HfSi3O8 [P3] by PBE (remark: doubtful) -> volume of the unit cell (Z = 1) 225.6 Å³